crystal  symmetry  case  method  remark  result
RhAsSe  Pca21, #29  -  HSE  -  calculated band gap 1.4 eV
calcium zinc oxysulfide  P63mc, #186  -  r²SCAN  -  electron polaron coupling constant α 1.14; electron-polaron binding energy Eb 59 meV; m*_pol (electron) 0.35 m_0; αh 2.04; h⁺ polaron binding energy 106 meV; effective mass of the hole polaron 1.6 m_0
AgSn2Se3S  R-3m, #166  -  r2SCAN+rVV10  -  hyperbolic bandwidth 0.00 eV; mean ε2 over 800–2500 nm (interband only, no Drude term) 0.38
YFe2SiC  Cmcm, #63  -  r²SCAN  -  d ln M/d ln V 1.67; bulk modulus B 141 GPa
ZnSeO3  Pbca  -  r2SCANh  -  calculated direct band gap 5.60 eV
Ca6Se5  C2/m  at 600 K  r2SCAN+rVV10  -  κL,a 3.5 W/(m·K); phonon thermal conductivity along b 3.4 W/(m·K); lattice part of the thermal conductivity along c 3.5 W/(m·K)
GeAt2  P-3m1, #164  (01-13) surface plane  r2SCAN+rVV10  -  specific surface energy 0.2 J/m2
AlNS2Cl4  Pnma, #62  -  r2SCAN+rVV10  -  modulus of the nitrogen nuclear quadrupole coupling e²Qq/h 0.159 MHz; maximum nitrogen nuclear quadrupole resonance (NQR) frequency 0.142 MHz
V6MnGa  Pm-3  (110) surface, ending in half a plane of V over 2 V and MnGa  r²SCAN  -  magnetization integrated within the sphere around each topmost V atom 1.25 Bohr magnetons
Gd2CN2O2  P-3m1, #164  -  mTASK  -  maximum spin magnetic moment on a single atom 6.773 Bohr magnetons
Ca3Bi2Te6  R-3m, #166  (0001) surface plane, terminated by Te over Bi, from the bulk band edges  r2SCAN+rVV10  -  surface electron affinity 4.1 eV
a-Ba2In2O5–4H-SiC interface  -  -  r2SCAN with hybrid band edges  a learned potential made the glass; this method failed a lab check: barrier for electrons  conduction-band offset ΔEc (insulator relative to the semiconductor) -1.21 eV
Sr3Ga2Sn3  P21/m  Zn substituting for Sn (9-fold site), 1 in 12  HSE  -  energy of substitution 0.7 eV
Y3PtAgAuIn3  P-6, #174  -  r²SCAN  -  400–700 nm absorption cross section per volume of a sphere in water in the small-particle limit 16 μm²/μm³; 700–1350 nm absorption cross section per volume of a sphere in water in the small-particle limit 3.8 μm²/μm³
LaPd2GaSi  P4/nmm  -  r²SCAN  metallic, and in good metals electrons carry most of the heat  ratio of bulk to shear moduli (K/G) 3.43; longitudinal elastic wave velocity (vl) 4.59 km/s; transverse acoustic velocity 2.10 km/s; Debye sound velocity vD 2.37 km/s; Debye temperature θD 265 K; minimum lattice thermal conductivity κ_min 0.69 W/(m·K)
sodium cobalt carbonophosphate  P21, #4  -  r2SCAN+U  -  elastic shear modulus 21.5 GPa; E 58.7 GPa; negative ratio of transverse to axial strain 0.36; ρ 3.14 g/cm³; bulk modulus B 68.9 GPa; universal anisotropy index A^U 7.8